Computed values

compound & symmetry & method & result \\
\hline
BiSb3SeTe5 & Cm & SevenNet-0+D3(BJ) (machine-learned potential) & unit cell volume (20 atoms) 621.9 Å³ \\
LuAuO2 & P63/mmc & r²SCAN+D3(BJ) & unit cell volume 123.6 Å³; number of atoms in the cell 8; volume per atom 15.45 Å³ \\
Ti$_{2}$CuAl & Pmmm & DFT-PBEsol & unit cell volume 58.84 Å³; number of formula units Z 1; volume per atom 14.71 Å³ \\
Nb$_{3}$Sc$_{2}$Zn & P4/mmm & DFT (LDA) & unit cell volume 105.5 Å³; number of atoms in the cell 6; volume per atom 17.59 Å³ \\
SrCaCd & P4/nmm & mBEEF & unit cell volume (Z = 2) 231.5 Å³ \\
CsSrInCl6 & P312 & DFT-PBEsol & unit cell volume (Z = 1) 325.2 Å³; volume per atom 36.14 Å³ \\
zinc-blende hafnium nitride & - & DFT-PBE & unit cell volume 118.7 Å³; number of atoms in the cell 8 \\
PbSi$_{3}$C$_{2}$Ge$_{2}$ & P3m1 & GFN1-xTB (tight binding) & unit cell volume 138.8 Å³; number of atoms in the cell 8 \\
Rb$_{2}$PtSe$_{2}$ & Immm & SevenNet-l3i5 (machine-learned potential) & unit cell volume (10 atoms) 306.3 Å³ \\
Ti3Nb3GeSi2 & P-62m & vdW-DF2 & unit cell volume 153.1 Å³; number of formula units Z 1; volume per atom 17.02 Å³ \\
Zr$_{4}$ZnC$_{2}$ & Cmcm & DFT-r2SCAN & unit cell volume 460.3 Å³; number of formula units Z 4 \\
ordered Ta$_{0.5}$Nb$_{0.5}$Ir$_{3}$ & Fm$\bar{3}$m & DFT (LDA) & unit cell volume (32 atoms) 459.5 Å³ \\
AgCu$_{2}$Sc$_{3}$Se$_{6}$ & C2/m & DFT-r2SCAN & unit cell volume 512.9 Å³; number of formula units Z 2; volume per atom 21.37 Å³ \\
HgGe3C2 & P3m1 & DFT-r2SCAN & unit cell volume (6 atoms) 101.0 Å³ \\
Ba2PbS3 & P-3m1 & SevenNet-0 (machine-learned potential) & unit cell volume 188.0 Å³; number of formula units Z 1 \\
InSb (indium antimonide) & P4/mmm & r²SCAN+rVV10 & unit cell volume (2 atoms) 56.77 Å³ \\
Ga₂AlInAs₂Sb₂ & Pm & DFT-PBEsol & unit cell volume 215.8 Å³; number of formula units Z 1 \\
YHTeSe & Pm & rVV10 & unit cell volume (Z = 2) 218.6 Å³ \\
La$_{6}$HfSc$_{2}$ & Immm & MS0 & unit cell volume 560.0 Å³; number of formula units Z 2 \\
Ga$_{2}$SiS & I$\bar{4}$2d & DFT-PBEsol & unit cell volume (16 atoms) 341.1 Å³ \\
Ti$_{2}$Ni$_{12}$AlGa & I4/mmm & r²SCAN+rVV10 & unit cell volume 354.2 Å³; number of formula units Z 2; volume per atom 11.07 Å³ \\
InPtZn & Imma & PET-MAD-S 1.6 (machine-learned potential) & unit cell volume (12 atoms) 204.3 Å³; volume per atom 17.03 Å³ \\
AlSb (aluminum antimonide) & P4$_{2}$/mnm & DFT-r2SCAN & unit cell volume 247.8 Å³; number of atoms in the cell 8 \\
AlPb$_{2}$TaO$_{6}$ & Pmm2 & DFT-r2SCAN & unit cell volume (10 atoms) 122.5 Å³ \\